Calculated properties

With r2SCAN meta-GGA, we obtain for La2Fe2C2N [C2/m] a first-neighbor distance r(Fe–N) of 1.90 Å, a first-neighbor distance r(Fe–C) of 2.01 Å and a first-neighbor distance r(La–N) of 2.54 Å.
With HSE06 with spin–orbit coupling, we obtain for the junction between GaN and AlxGa1−xN (x = 0.75) (substrate: Al0.625Ga0.375N(0001)) a conduction-band edge of Al0.75Ga0.25N above that of GaN of 0.926 eV, a calculated Eg(GaN) of 3.293 eV and a calculated Eg(Al0.75Ga0.25N) of 4.858 eV.
With PET-OMat-S (machine-learned potential), we obtain for antimony at the tin position in PbSn2HgTe4 [Pmmm] (1 of 8 replaced) a substitution energy of 0.44 eV.
Calculations on ZnGaPS [R3m] with r2SCAN meta-GGA yield an atomic volume of 20.0 A^3/atom.
With r2SCAN meta-GGA, we obtain for the (100) surface plane of CePd2Si2 [I4/mmm] (film thickness 8.3 Å) (remark: doubtful: it includes the strain energy of another functional's geometry) a γ_surf of 1.50 J m⁻².
Calculations on diindium selenide [C2/m] with r²SCAN+rVV10 yield a CIE L* of 79, a CIELAB a* (+ red, − green) of -3, a CIELAB yellow-blue coordinate b* of -4 and a CIE 1976 a,b chroma of 5.
With r2SCAN meta-GGA, we obtain for SrZn3In [I4mm] an average Bader volume of Sr of 20.1 Å³, an average Bader volume of Zn of 20.5 Å³ and an average Bader volume of In of 28.7 Å³.
With r2SCAN meta-GGA, we obtain for AgScInAl [Pmmm] (ε = +1.5% along [010], all other strain components zero) a density of states within about 0.2 eV of the Fermi energy of 0.501 states/eV per atom, an average vF of 6.460 10⁵ m/s, a strain energy Es of 1.798 meV/atom and a tension-positive uniaxial stress of 2.048 GPa.
With HSE06 hybrid DFT, we obtain for FrClF3 [I4/mmm] a calculated direct gap Eg^dir of 4.66 eV, a calculated band gap with SOC of 4.63 eV and a calculated lowest direct energy gap with spin–orbit effects of 4.64 eV.
Calculations on InSbSe4 [P2/m] with r²SCAN with spin–orbit coupling (remark: The undoped crystal's own electrons and holes change the coefficient by 10 μV/K or more up to 10²⁰ per cm³ at 300 K, up to 10²¹ at 600 K and up to 10²¹ at 900 K, and the second set's often at heavier doping and lower temperature too. Those values, of which some even have their sign reversed, hang on the overlap, and on giving electrons and holes the same relaxation time. r2SCAN can close a real gap. HSE06 gives these bands a gap of 0.11 eV) yield a lowest principal conductivity over scattering time at room temperature without doping of 10 ×10¹⁸ per Ω m s, a lowest principal conductivity over scattering time at 600 K without doping of 13 ×10¹⁸ per Ω m s and a lowest principal conductivity over scattering time at 900 K without doping of 16 ×10¹⁸ per Ω m s.
With Boltzmann equation in PET-MAD, on a structure that the potential relaxed and DFT didn't, we obtain for LiIn2PTe2 [P3m1] (temperature: 300) an average κL at room temperature (MLIP, BTE) of 4.86 W/mK, a maximum directional lattice thermal conductivity κ_lat at room temperature (BTE with MLIP force constants) of 6.30 W/mK, a lowest directional lattice thermal conductivity at room temperature from the Boltzmann transport equation with a machine-learning interatomic potential of 1.99 W/mK, a max-to-min anisotropy ratio of the phonon thermal conductivity at room temperature from BTE calculations with a machine-learned force field of 3.17, an average isotopically pure lattice thermal conductivity at room temperature (BTE, machine-learning potential) of 4.94 W/mK and a relative weight of the Wigner coherence term in κ_lat at room temperature (BTE with an ML interatomic potential) of 0.90 %.
Calculations on Li3Ca2PtO6 [C2/m] with r2SCAN meta-GGA yield a site-averaged Pt spin moment (incl. induced contributions) of 0.99 μB.